Computed values

Crystal	Symmetry	Theory	Result
Ce2PbH2	I4/mmm, No. 139	r²SCAN	unit-cell volume (Z = 2) 199.1 Å³; volume per atom 19.91 Å³
Ca2MgIrO6	P21/c, No. 14	r²SCAN	cell volume 228.6 Å³; number of formula units Z 2
TlPbBi	Imm2	r²SCAN	unit cell volume 194.1 Å³; number of atoms in the cell 6
NiAgCu2In2	P3m1, No. 156	PBEsol	conventional cell volume (Z = 1) 90.36 Å³
Eu3In2P4	Pnnm, No. 58	r2SCANh	unit cell volume (Z = 2) 462.8 Å³
Nb3TiO8	C222	PBEsol	volume of the unit cell (Z = 2) 277.2 Å³
MgZn2F6	P-31m, No. 162	PBEsol+D3(BJ)	cell volume (9 atoms) 99.02 Å³
Ba2Sn3O8	C2/m	HISS	volume of the unit cell 412.9 Å³; number of formula units Z 2